First-principles data

## Sc2CdGeO5 [P3m1]
rev-vdW-DF2 results
unit cell volume (Z = 1): 117.6 Å³
volume per atom: 13.07 Å³

## potassium calcium trichloride [Pnma]
r2SCAN+rVV10 results
unit cell volume (Z = 4): 557.2 Å³

## Mg2SnGe2O8 [C2/m]
MACE-MPA-0+D3(BJ) (machine-learned potential) results
unit cell volume (26 atoms): 288.4 Å³

## CoFe7 [Fm-3m]
HSE06 results
remark: doubtful
unit cell volume (32 atoms): 404.4 Å³

## KNaSrCaBr6 [R3]
PBEsol results
unit cell volume (hexagonal axes): 1021 Å³
number of atoms in the cell: 30

## SrNbNO2 [I4cm]
SevenNet-0 (machine-learned potential) results
unit cell volume (20 atoms): 273.3 Å³
volume per atom: 13.67 Å³

## VWGe2Si2 [Amm2]
PBE results
unit cell volume: 170.7 Å³
number of atoms in the cell: 12

## Zn2VO4 [Imma]
r2SCAN+U results
unit cell volume (Z = 4): 295.7 Å³

## LiScTi2O6 [Pmc2_1]
PBEsol results
unit cell volume (20 atoms): 201.7 Å³

## ReSn2S6 [P-3m1]
rVV10 results
unit cell volume (Z = 1): 196.4 Å³
volume per atom: 21.83 Å³

## LaPdZnGa2 [F222]
r2SCAN+SOC results
unit cell volume (20 atoms): 392.0 Å³

## Ge3Si5 [P3m1]
LDA results
unit cell volume: 162.6 Å³
number of formula units Z: 1